Simulation summary

When mobile holes (h⁺) in Cd₇Te₈Zn in F4̄3m, cubic is calculated with r2SCAN with spin–orbit coupling (remark: The undoped crystal's own electrons and holes change the coefficient by 10 μV/K or more up to 10¹⁸ per cm³ at 900 K, and the second set's often at heavier doping and lower temperature too. Those values hang on the gap, and on giving electrons and holes the same relaxation time. r2SCAN usually makes a gap too narrow. HSE06 gives these bands a gap of 1.32 eV), the Seebeck coefficient (1e+18 cm⁻³ doping, 600 K) is 567 μV K⁻¹, the Seebeck coefficient (1e+19 cm⁻³ doping, 600 K) is 370 μV K⁻¹, the Seebeck coefficient (1e+20 cm⁻³ doping, 600 K) is 184 μV K⁻¹ and the Seebeck coefficient (1e+21 cm⁻³ doping, 600 K) is 57 μV K⁻¹.

When Y2Mg2Ru in I4/mmm is calculated with DFT (r2SCAN), the highest-frequency Ru NQR line is 18.3 MHz.

When MgAl2SiN4 in I-42m is calculated with r2SCANh, the atomic volume is 10.4 Å³/atom.

In the lab, the interface of MgO with SrTiO3 shows a valence band offset of 0 eV (in size). When the cubic strontium titanate (100)/rock-salt magnesium oxide (100) heterointerface is calculated with r2SCAN+rVV10 with HSE06 band edges, the VBO (film − the substrate) is -0.425 eV and the CBO (film − the substrate) is -3.78 eV.